Computed values

rhombohedral Au3Mg2Sc2 (space group R-3m) by DFT (r2SCAN) -> imaginary dielectric function ε2 (interband only) at 3 eV 6.9, imaginary dielectric function ε2 (interband only) at 5 eV 4.3
orthorhombic Cu4Ga4Sr3 (space group Immm) by DFT (r2SCAN) -> imaginary dielectric function ε2 (interband only) at 3 eV 4.6, imaginary dielectric function ε2 (interband only) at 5 eV 4.5
Sr2Mg4AlSn3 (space group P-4m2) by DFT (r2SCAN) -> imaginary dielectric function ε2 (interband only) at 0.5 eV 11, imaginary dielectric function ε2 (interband only) at 0.75 eV 8.5, imaginary dielectric function ε2 (interband only) at 1 eV 6.7, imaginary dielectric function ε2 (interband only) at 1.25 eV 14, imaginary dielectric function ε2 (interband only) at 1.5 eV 13, imaginary dielectric function ε2 (interband only) at 2 eV 15
orthorhombic Ag2Ca5Pt (space group Pbam) by DFT (r2SCAN) -> imaginary dielectric function ε2 (interband only) at 0.5 eV 63, imaginary dielectric function ε2 (interband only) at 0.75 eV 47, imaginary dielectric function ε2 (interband only) at 1 eV 35, imaginary dielectric function ε2 (interband only) at 1.25 eV 24, imaginary dielectric function ε2 (interband only) at 1.5 eV 17, imaginary dielectric function ε2 (interband only) at 2 eV 7.8
tetragonal Ta4TiW5 (space group P4/mmm) by DFT (r2SCAN) -> imaginary dielectric function ε2 (interband only) at 0.5 eV 48, imaginary dielectric function ε2 (interband only) at 0.75 eV 22, imaginary dielectric function ε2 (interband only) at 1 eV 18, imaginary dielectric function ε2 (interband only) at 1.25 eV 18, imaginary dielectric function ε2 (interband only) at 1.5 eV 20, imaginary dielectric function ε2 (interband only) at 2 eV 14
orthorhombic Ca2GaNiRh (space group Imm2) by DFT (r2SCAN) -> imaginary dielectric function ε2 (interband only) at 0.5 eV 47, imaginary dielectric function ε2 (interband only) at 0.75 eV 27, imaginary dielectric function ε2 (interband only) at 1 eV 20, imaginary dielectric function ε2 (interband only) at 1.25 eV 13, imaginary dielectric function ε2 (interband only) at 1.5 eV 12, imaginary dielectric function ε2 (interband only) at 2 eV 13
hexagonal CaSiZn (space group P63/mmc) by DFT (r2SCAN) -> imaginary dielectric function ε2 (interband only) at 3 eV 7.8, imaginary dielectric function ε2 (interband only) at 5 eV 7.7
Rb2MgGaSb2 (space group Ibam) by r2SCAN+rVV10 -> imaginary dielectric function ε2 (interband only) at 3 eV 8.7, imaginary dielectric function ε2 (interband only) at 5 eV 8.2
TaPdTe5 (space group Cmcm) by r2SCAN+rVV10 -> imaginary dielectric function ε2 (interband only) at 3 eV 9.7, imaginary dielectric function ε2 (interband only) at 5 eV 7.2
monoclinic GaPd8Pt2 (space group C2/m) by DFT (r2SCAN) -> imaginary dielectric function ε2 (interband only) at 3 eV 10, imaginary dielectric function ε2 (interband only) at 5 eV 4.9
tetragonal BiSn2Sr2 (space group P4/mbm) by r2SCAN+rVV10 -> imaginary dielectric function ε2 (interband only) at 3 eV 10, imaginary dielectric function ε2 (interband only) at 5 eV 5.6
tetragonal InLa2Sn8 (space group P4/mmm) by DFT (r2SCAN) -> imaginary dielectric function ε2 (interband only) at 3 eV 12, imaginary dielectric function ε2 (interband only) at 5 eV 5.6
monoclinic Ag3InSr2 (space group Cm) by DFT (r2SCAN) -> imaginary dielectric function ε2 (interband only) at 0.5 eV 86, imaginary dielectric function ε2 (interband only) at 0.75 eV 62, imaginary dielectric function ε2 (interband only) at 1 eV 35, imaginary dielectric function ε2 (interband only) at 1.25 eV 24, imaginary dielectric function ε2 (interband only) at 1.5 eV 21, imaginary dielectric function ε2 (interband only) at 2 eV 15
tetragonal H4HfV2 (space group I41/a) by DFT (r2SCAN) -> imaginary dielectric function ε2 (interband only) at 3 eV 13, imaginary dielectric function ε2 (interband only) at 5 eV 6.0
TaO2 (space group I41/amd) by DFT (r2SCAN) -> imaginary dielectric function ε2 (interband only) at 0.5 eV 3.3, imaginary dielectric function ε2 (interband only) at 0.75 eV 1.1, imaginary dielectric function ε2 (interband only) at 1 eV 0.56, imaginary dielectric function ε2 (interband only) at 1.25 eV 0.35, imaginary dielectric function ε2 (interband only) at 1.5 eV 0.30, imaginary dielectric function ε2 (interband only) at 2 eV 1.5
Ni5Pt4Au (space group P4/mmm) by DFT (r2SCAN) -> imaginary dielectric function ε2 (interband only) at 3 eV 12, imaginary dielectric function ε2 (interband only) at 5 eV 5.4
orthorhombic Ge6NiY2 (space group Amm2) by DFT (r2SCAN) -> imaginary dielectric function ε2 (interband only) at 3 eV 16, imaginary dielectric function ε2 (interband only) at 5 eV 10
monoclinic Ag2GaZn2 (space group C2/c) by DFT (r2SCAN) -> imaginary dielectric function ε2 (interband only) at 0.5 eV 45, imaginary dielectric function ε2 (interband only) at 0.75 eV 29, imaginary dielectric function ε2 (interband only) at 1 eV 25, imaginary dielectric function ε2 (interband only) at 1.25 eV 30, imaginary dielectric function ε2 (interband only) at 1.5 eV 29, imaginary dielectric function ε2 (interband only) at 2 eV 26
orthorhombic DyGeMn (space group Pnma) by DFT (r2SCAN) -> imaginary dielectric function ε2 (interband only) at 3 eV 11, imaginary dielectric function ε2 (interband only) at 5 eV 9.4
ZrPdPt2 (space group P4/mmm) by DFT (r2SCAN) -> imaginary dielectric function ε2 (interband only) at 3 eV 28, imaginary dielectric function ε2 (interband only) at 5 eV 9.4
tetragonal LaPtSr (space group P4/mmm) by DFT (r2SCAN) -> imaginary dielectric function ε2 (interband only) at 3 eV 6.3, imaginary dielectric function ε2 (interband only) at 5 eV 5.1
monoclinic Se5SiY6 (space group C2/m) by DFT (r2SCAN) -> imaginary dielectric function ε2 (interband only) at 0.5 eV 55, imaginary dielectric function ε2 (interband only) at 0.75 eV 23, imaginary dielectric function ε2 (interband only) at 1 eV 7.4, imaginary dielectric function ε2 (interband only) at 1.25 eV 3.5, imaginary dielectric function ε2 (interband only) at 1.5 eV 2.3, imaginary dielectric function ε2 (interband only) at 2 eV 2.1
HfPd2Si2 (space group I4/mmm) by DFT (r2SCAN) -> imaginary dielectric function ε2 (interband only) at 3 eV 13, imaginary dielectric function ε2 (interband only) at 5 eV 10
Sr4GaGe3 (space group Pmm2) by DFT (r2SCAN) -> imaginary dielectric function ε2 (interband only) at 0.5 eV 8.6, imaginary dielectric function ε2 (interband only) at 0.75 eV 7.6, imaginary dielectric function ε2 (interband only) at 1 eV 8.8, imaginary dielectric function ε2 (interband only) at 1.25 eV 8.2, imaginary dielectric function ε2 (interband only) at 1.5 eV 8.2, imaginary dielectric function ε2 (interband only) at 2 eV 11
Cu7Ag (space group P4/mmm) by DFT (r2SCAN) -> imaginary dielectric function ε2 (interband only) at 0.5 eV 12, imaginary dielectric function ε2 (interband only) at 0.75 eV 3.3, imaginary dielectric function ε2 (interband only) at 1 eV 1.3, imaginary dielectric function ε2 (interband only) at 1.25 eV 0.60, imaginary dielectric function ε2 (interband only) at 1.5 eV 0.35, imaginary dielectric function ε2 (interband only) at 2 eV 7.0
Zr5Ru6Zn (space group Immm) by DFT (r2SCAN) -> imaginary dielectric function ε2 (interband only) at 3 eV 24, imaginary dielectric function ε2 (interband only) at 5 eV 15
monoclinic Au2Cu8Ni (space group C2/m) by DFT (r2SCAN) -> imaginary dielectric function ε2 (interband only) at 3 eV 8.0, imaginary dielectric function ε2 (interband only) at 5 eV 5.9
Mg5In2Si2 (space group Cmce) by DFT (r2SCAN) -> imaginary dielectric function ε2 (interband only) at 3 eV 17, imaginary dielectric function ε2 (interband only) at 5 eV 3.3
tetragonal As2LaPdRh (space group P4/nmm) by DFT (r2SCAN) -> imaginary dielectric function ε2 (interband only) at 0.5 eV 52, imaginary dielectric function ε2 (interband only) at 0.75 eV 29, imaginary dielectric function ε2 (interband only) at 1 eV 24, imaginary dielectric function ε2 (interband only) at 1.25 eV 22, imaginary dielectric function ε2 (interband only) at 1.5 eV 18, imaginary dielectric function ε2 (interband only) at 2 eV 9.3
hexagonal Au3Pt2Sc3 (space group P-62m) by DFT (r2SCAN) -> imaginary dielectric function ε2 (interband only) at 0.5 eV 118, imaginary dielectric function ε2 (interband only) at 0.75 eV 45, imaginary dielectric function ε2 (interband only) at 1 eV 34, imaginary dielectric function ε2 (interband only) at 1.25 eV 23, imaginary dielectric function ε2 (interband only) at 1.5 eV 18, imaginary dielectric function ε2 (interband only) at 2 eV 16
orthorhombic Ag2MgZn6 (space group Immm) by DFT (r2SCAN) -> imaginary dielectric function ε2 (interband only) at 3 eV 11, imaginary dielectric function ε2 (interband only) at 5 eV 2.4
perovskite-type BLuRh3 by DFT (r2SCAN) -> imaginary dielectric function ε2 (interband only) at 0.5 eV 18, imaginary dielectric function ε2 (interband only) at 0.75 eV 14, imaginary dielectric function ε2 (interband only) at 1 eV 16, imaginary dielectric function ε2 (interband only) at 1.25 eV 15, imaginary dielectric function ε2 (interband only) at 1.5 eV 16, imaginary dielectric function ε2 (interband only) at 2 eV 27